First-principles data

r2SCAN predicts that BaAuO2 in C2/m has a cell volume V (Z = 2) of 186.2 Å³ and a volume per atom of 23.27 Å³.
rigid-ion Morse (force field) predicts that GeSiO4 in P-421m has a cell volume V of 106.6 Å³ and a number of formula units Z of 2.
rVV10 gives LiZnP in F-43m a cell volume V (Z = 4) of 192.6 Å³.
r2SCAN+rVV10 predicts that CaO2 in C2/c has a cell volume V of 145.9 Å³, a number of atoms in the cell of 12 and a volume per atom of 12.16 Å³.
PBEsol predicts that CuAuNiSn2 in P3m1 has a cell volume V (Z = 1) of 86.48 Å³ and a volume per atom of 17.30 Å³.
r2SCAN predicts that NaCu(CN)2 in C2/m has a cell volume V of 194.0 Å³ and a number of atoms in the cell of 12.
r2SCAN+rVV10 gives CrNi5 in P4/mmm a cell volume V (6 atoms) of 63.02 Å³.
PBE gives rock-salt ZrC a cell volume V (8 atoms) of 104.5 Å³ and a volume per atom of 13.06 Å³.
HSE06 gives TaZrInAl in P4mm a cell volume V of 76.31 Å³ and a number of atoms in the cell of 4.
r2SCAN predicts that Ra2LaPaO6 in R-3 has a cell volume V (hexagonal axes) of 555.6 Å³ and a number of atoms in the cell of 30.
PBE predicts that SrCaCr2O4 in I4/mmm (remark: not the ground state) has a cell volume V of 210.0 Å³ and a number of atoms in the cell of 16.
SevenNet-l3i5 (machine-learned potential) gives Pb2Ti2N3F3 in Pmmm a cell volume V (10 atoms) of 133.5 Å³.
PBEsol predicts that Ge5Si7 in Cm has a cell volume V (Z = 2) of 509.2 Å³ and a volume per atom of 21.22 Å³.
r2SCAN predicts that LiWSbO6 in R3 has a cell volume V (hexagonal axes) of 302.7 Å³ and a number of formula units Z of 3.
PBEsol gives rock-salt SrO in Fm-3m a cell volume V of 134.4 Å³ and a number of formula units Z of 4.
PET-MAD-S 1.6+D3(BJ) (machine-learned potential) gives PtS2 in P-3m1 (remark: doubtful: it relaxed to a cell whose proportions differ from the given one's by over 8%) a cell volume V (3 atoms) of 55.57 Å³.